The C_O-C_O complex in baddeleyite (O2Zr) was studied in hybrid DFT (HSE06) (remark: a level of C_O–C_O may be missing), where its total spin moment for q = +4 equals 0 Bohr magnetons, its total spin moment for q = +2 equals 0 Bohr magnetons, its total spin moment for q = +1 equals 1 Bohr magnetons, its total spin moment for q = 0 equals 0 Bohr magnetons, its total spin moment for q = -2 equals 0 Bohr magnetons and its total spin moment for q = -4 equals 0 Bohr magnetons.
Within DFT (r2SCAN), In4IrRhSr2 (Amm2) is found to have an elastic constant C44 of 28.3 GPa, an elastic constant C55 of 31.8 GPa and an elastic constant C66 of 56.5 GPa.
Au4Ca5Pt (P4/mmm) was studied in DFT (r2SCAN), where its bulk modulus equals 59 GPa.
Within DFT (r2SCAN), FS2SnSr (P4/nmm) (remark: metallic, and in good metals electrons carry most of the heat) is found to have a ratio of bulk modulus to shear modulus of 2.23, a longitudinal wave velocity of 4.38 km s⁻¹, a transverse wave speed c_T of 2.32 km s⁻¹, an average acoustic velocity of 2.59 km s⁻¹, a θ_D of 278 K and a minimum lattice thermal conductivity κ_min of 0.65 W/m-K.
Nb12WO33 (C2) was studied in DFT (r2SCAN), where its elastic constant C11 equals 294 GPa, its elastic constant C12 equals 128 GPa, its elastic constant C13 equals 80.9 GPa, its elastic constant C22 equals 293 GPa, its elastic constant C23 equals 111 GPa and its elastic constant C33 equals 304 GPa.
Within r2SCAN+rVV10 shifted to the HSE06 gap, C39H31NO4S (P1) is found to have a principal refractive index at 589 nm (axis nearly normal to the ab plane) of 1.71, an index of refraction at 7° to the a-axis for a wavelength of 589 nm of 1.92 and a n(589 nm) at 11° from the b axis of 2.04.
Within hybrid DFT (HSE06), ordered Zn0.5Cd0.5Al0.5Ga1.5O4 (P-1) is found to have a highest Γ-point phonon frequency of the simulation cell of 718.5 cm-1 and an E_mix (ref. ZnCdGa4O8 and ZnCdAl4O8, both C2/m) of -7.494 meV/atom.
Within DFT (r2SCAN), Al4La2Pd3Zn (P-4m2) is found to have a plasma energy of 4.11 eV, a root-mean-square Fermi velocity of 4.07 ×10⁵ m/s, a resistivity–mean free path product (ρλ) of 13.1 ×10⁻¹⁶ Ω m², a minimum plasma frequency of 3.16 eV, a highest plasma frequency ω_p in any direction of 4.51 eV and a product of bulk resistivity and mean free path (ρ_0λ) along the optimal axis of 10.8 ×10⁻¹⁶ Ω m².
Within DFT (r2SCAN), B2H2In2Na2O18P4 (P21/c) is found to have an electron effective mass for density of states calculations of 0.59 m_0, an effective conduction band density of states (300 K) of 1.1e+19 cm^-3, a ΔE to next CB of 0.26 eV, an effective hole mass of 7.6 m_0, a m*_DOS,h of 9.4 m_0 and a valence-band effective DOS at room temperature of 7.2e+20 cm^-3.
C2NO3Sc6 (C2/m) was studied in DFT (r2SCAN), where its C_abs/V of a small sphere in water (400–700 nm) equals 10 μm²/μm³ and its C_abs/V of a small sphere in water (700–1350 nm) equals 19 μm²/μm³.
orthorhombic PdSi was studied in DFT (r2SCAN), where its largest Pd–ligand distance in the first coordination shell equals 2.913 Å.
Within DFT (r2SCAN), Sn5Sr3 (Cmcm) is found to have an optical dielectric constant (real part, 633 nm) of 6.0 and an imaginary relative permittivity (2nk) at 633 nm of 24.